Calculated properties

- Hf2Ru (P4/mmm): SevenNet-l3i5 (machine-learned potential) conventional cell volume 113.9 Å³, number of atoms in the cell 6, volume per atom 18.99 Å³
- PdBe2 (No. 227): DFT-PBEsol conventional cell volume (24 atoms) 236.4 Å³
- MgTiNb2 (No. 11): DFT-r2SCAN conventional cell volume (Z = 20) 1505 Å³
- Ba5ZrV4O15 (No. 1): PBE+U conventional cell volume (Z = 1) 334.5 Å³
- In4Al2P5As (No. 6): PET-OMat-S+D3(BJ) (machine-learned potential) conventional cell volume (12 atoms) 288.3 Å³, volume per atom 24.02 Å³
- InGaAl2P4 (No. 1): DFT-PBEsol conventional cell volume 344.0 Å³, number of formula units Z 2
- Li4CaN2 (No. 141): PBE+D3(BJ) conventional cell volume (28 atoms) 354.3 Å³
- TiTaGe2 (No. 65): PET-OMat-S (machine-learned potential) conventional cell volume 133.5 Å³, number of formula units Z 2
- InGaAl2S4Se2 (No. 8): rev-vdW-DF2 conventional cell volume 447.4 Å³, number of formula units Z 2
- GaAlN2 (No. 156): PET-OMat-S (machine-learned potential) conventional cell volume (4 atoms) 44.74 Å³
- In4P2AsSb (No. 115): DFT-r2SCAN conventional cell volume 228.9 Å³, number of formula units Z 1
- TaWTe8 (No. 89): PBE+D3(BJ) conventional cell volume 282.4 Å³, number of formula units Z 1, volume per atom 28.24 Å³